Computed values

Compound, Symmetry, System, Theory, Remark, Result, measured
Fm-3m xenon (100)/Pnma barium cerate (010), -, -, r²SCAN+rVV10, -, work per unit area to separate the interface into two free surfaces 0.236 J/m^2; shortest interatomic distance across the interface 3.59 Å; interfacial dipole energy 0.357 eV, -
MnFe, Cmmm, -, LDA (VWN), "doubtful: the run may have ended in a false, metastable or unconverged electronic or spin state", mean density of states in a window of roughly ±0.2 eV centred on E_F 1.627 states/eV per atom; largest single-site spin moment (m_max) 0.001 μ_B, -
La2MnTaN5, Cmc21, -, r²SCAN, -, 5d-projected electron count per Ta site in the occupied bands 2.7; centroid of the occupied Ta 5d PDOS (E_F = 0) -4.72 eV; 2p-projected electron count per N site in the occupied bands 4.0; centroid of the occupied N 2p PDOS (E_F = 0) -4.01 eV, -
OsPt4, I4/m, -, r²SCAN, -, formation energy from the elements 0.07 eV/atom, -
LaCu2Au4, P63/mcm, -, r²SCAN, -, V/N 18.4 A^3/atom, -
ordered Ba0.5Sr0.5O2, C2/m, -, "r²SCAN+U ΔSCF, scaled to measurement", -, estimated energy of the first Ce³⁺ 4f–5d absorption band 3.07 eV, -
BaGa(BO3)F2, P63/m, -, r²SCAN, -, mean net atomic charge of Ba from Bader analysis 1.72 e; mean net atomic charge of Ga from Bader analysis 2.03 e; mean net atomic charge of B from Bader analysis 2.42 e; mean net atomic charge of O from Bader analysis -1.51 e; mean net atomic charge of F from Bader analysis -0.82 e, -
Ba5Ag2Bi, I4/mcm, -, r²SCAN, -, total spin magnetic moment with spin-orbit coupling 0.36 μB per formula unit, -
ZrAu4Al3, R-3m, -, r²SCAN, -, colour parameter L* 82; a* (CIELAB colour) -1; b* (CIELAB color) 2; C* value in CIELAB color space 2, -
NdAg2Si2, I4/mmm, -, r²SCAN, -, Im ε_inter at ħω = 3 eV 14; Im ε_inter at ħω = 5 eV 9.6, -
LaNi4Ga6, P-6m2, -, r²SCAN, -, formation energy from the elements -0.48 eV/atom, -
Cd3SeSTe, C2221, -, r²SCAN, -, V/N 29.6 A^3/atom, -
Sc3CuAl3Sn2, P-62m, -, r²SCAN, -, N(E_F) including spin-orbit coupling 0.46 per eV per atom, -
SnSb2Te4, R-3m, -, r²SCAN+rVV10, -, m*_DOS (electrons) 0.73 m_e; CB effective density of states at 300 K 1.6e+19 per cm³; spacing of the two lowest CBs 0.07 eV; hole mass 0.12 m_e; hole density-of-states effective mass 0.12 m_e; effective density of states in the valence band at 300 K 1.1e+18 per cm³, -
CoAl5, I4/mcm, -, r²SCAN, -, ρλ product along the least favorable axis 45.2 ×10⁻¹⁶ Ω m², -
filled skutterudite PrRu4P12, -, -, BEEF-vdW, -, lattice parameter a 8.114 Å, a = 8.042 Å (filled skutterudite)
potassium hydrogen cyanamide (CHKN2), P212121, -, r²SCAN+rVV10 shifted to the HSE06 gap, -, refractive index n (λ → ∞) 1.66; ε_∞ 2.77; refractive index n (λ = 589 nm) 1.69; long-wavelength Δn 0.084; birefringence at 589 nm 0.090; Abbe number 40, -
Y4GaCBi, Cmcm, -, r²SCAN, -, Im ε_inter at ħω = 3 eV 12; Im ε_inter at ħω = 5 eV 8.5, -
Ba2LaZnSe5, Cmc21, -, r²SCAN+rVV10, -, energy above the ground-state hull 102 meV per atom; cohesive energy of the solid 4.49 eV/atom; ρ 5.42 g/cm³, -
V4MnRu5, P4/mmm, -, r²SCAN, -, V/N 13.5 A^3/atom, -
LiPtAsO5, C2/c, -, r²SCAN, -, V/N 11.0 A^3/atom, -
Sr2Rh, Fm-3m, (110) face, r²SCAN, -, E_vac − E_F 2.51 eV, -
TlPbGaS3, Cmcm, -, r²SCAN+rVV10, -, m*_DOS (electrons) 0.68 m_e; CB effective density of states at 300 K 1.4e+19 per cm³; spacing of the two lowest CBs 0.22 eV; hole mass 0.54 m_e; hole density-of-states effective mass 1.3 m_e; effective density of states in the valence band at 300 K 3.6e+19 per cm³, -
non-crystalline Zr0.76Ni0.24, -, -, r²SCAN, a learned potential made the glass; not converged, S(300 K) 1.5 uV/K, -